the Bethe-Salpeter equation (on r2SCAN's bands, from G0W0's gap) gives calcium silicon nitride (CaSiN2) (#29) (gap: G0W0) a computed first bright exciton energy (based on the G0W0 gap) of 5.53 eV. the Bethe-Salpeter equation (on r2SCAN's bands, from G0W0's gap) gives M-type lutetium tantalate (gap: G0W0) a computed first bright exciton energy (based on the G0W0 gap) of 5.97 eV.